DFT results

orthorhombic ScYSrTe4 in Pnma, No. 62 by r²SCAN -> cell volume 921.5 Å³, number of formula units Z 4
orthorhombic ordered CdS0.5Se0.25Te0.25 in Pmmm, No. 47 by r²SCAN -> unit cell volume (8 atoms) 185.0 Å³
monoclinic LaBaNO in Cm, No. 8 by r²SCAN -> cell volume (8 atoms) 159.6 Å³
monoclinic SnMgDy2O6 in P2_1/c, No. 14 by r²SCAN -> volume of the conventional unit cell 237.8 Å³, number of formula units Z 2, volume per atom 11.89 Å³
rhombohedral TiFe11Ni12O32 in R32, No. 155 by r2SCAN+U -> volume of the conventional unit cell (hexagonal axes) 1725 Å³, number of atoms in the cell 168
rhombohedral RhSrBaGe in R3m, No. 160 by HISS -> unit cell volume (hexagonal axes, 12 atoms) 420.0 Å³, volume per atom 35.00 Å³
rhombohedral SnLa2MgO6 in R-3, No. 148 by SevenNet-0 (machine-learned potential) -> cell volume (hexagonal axes) 397.6 Å³, number of formula units Z 3, volume per atom 13.25 Å³
tetragonal NiBNBi in P4/nmm, No. 129 by LDA -> unit cell volume 101.4 Å³, number of formula units Z 2, volume per atom 12.68 Å³
2H-silicon carbide in P6_3mc, No. 186 by PET-MAD-S 1.6 (machine-learned potential) -> volume of the conventional unit cell (4 atoms) 41.49 Å³
orthorhombic ordered LiIn0.5Ga0.5SeTe in Fmm2, No. 42 by r²SCAN -> cell volume 888.4 Å³, number of atoms in the cell 32, volume per atom 27.76 Å³
tetragonal TiPbO2Te in P4/mmm, No. 123 by PBEsol -> cell volume V (5 atoms) 90.47 Å³
rhombohedral ordered Sn0.5Ge0.5Se in R-3m, No. 166 by mBEEF (remark: doubtful: the cell isn't fully relaxed) -> cell volume V (hexagonal axes) 588.1 Å³, number of atoms in the cell 24
WPd7 in I4/mmm by PBEsol -> volume of the conventional unit cell (Z = 2) 233.3 Å³, volume per atom 14.58 Å³
orthorhombic TiHfPb2O6 in Amm2, No. 38 by SevenNet-0 (machine-learned potential) -> volume of the unit cell 278.9 Å³, number of formula units Z 2, volume per atom 13.95 Å³
AlBNP in P-6m2 by r2SCAN+rVV10 -> cell volume 62.52 Å³, number of atoms in the cell 4
monoclinic TiNp2K3S6 in C2/m, No. 12 by r²SCAN -> volume of the conventional unit cell (Z = 2) 612.2 Å³
tetragonal ZrVCSi in P4/mmm, No. 123 by PBEsol -> cell volume V (4 atoms) 54.65 Å³
NbW3S8 in Pmm2 by optB88-vdW -> unit-cell volume 225.0 Å³, number of formula units Z 1
rhombohedral SnCs2Br3I3 in R3m, No. 160 by TPSS -> unit cell volume (hexagonal axes) 1230 Å³, number of formula units Z 3, volume per atom 45.56 Å³
orthorhombic NiZrNa in Cmcm, No. 63 by r²SCAN -> unit cell volume 275.9 Å³, number of formula units Z 4, volume per atom 22.99 Å³
rhombohedral Zn2Pb3Se2Te3 in R3m, No. 160 by r²SCAN -> volume of the conventional unit cell (hexagonal axes, Z = 3) 1056 Å³
MnInAsSe in R3m by r²SCAN (remark: not the ground state) -> unit cell volume (hexagonal axes, Z = 3) 326.1 Å³
rhombohedral SnTi4Zr12Ba15O48 in R3m, No. 160 by r2SCANh -> unit cell volume (hexagonal axes) 3430 Å³, number of formula units Z 3, volume per atom 14.29 Å³
tetragonal Sn3NiPd12 in P4/mmm, No. 123 by MACE-MPA-0 (machine-learned potential) -> unit-cell volume 257.5 Å³, number of atoms in the cell 16, volume per atom 16.09 Å³
monoclinic CaSr3CdO5 in Cm, No. 8 by r²SCAN -> cell volume V 314.4 Å³, number of formula units Z 2
BeCdO2 in P-4m2 by HSE06 -> volume of the conventional unit cell (Z = 1) 43.21 Å³, volume per atom 10.80 Å³
tetragonal Pd2RbGe2 in I4/mmm, No. 139 by r²SCAN -> conventional cell volume 244.2 Å³, number of formula units Z 2
monoclinic cesium fluorosulfite in P2_1/m, No. 11 by r2SCAN+rVV10 -> cell volume V 211.9 Å³, number of atoms in the cell 10
ZnGa2SeS3 in Cm by HISS+SOC -> cell volume 300.2 Å³, number of atoms in the cell 14, volume per atom 21.44 Å³
trigonal PtCoAsI in P3m1, No. 156 by PBEsol -> volume of the unit cell (4 atoms) 73.66 Å³
monoclinic AlSc6N7 in C2/m, No. 12 by r²SCAN -> cell volume 307.5 Å³, number of formula units Z 2, volume per atom 10.98 Å³
NbZr3C2N2 in Cmmm by AM05 -> unit cell volume 188.5 Å³, number of atoms in the cell 16, volume per atom 11.78 Å³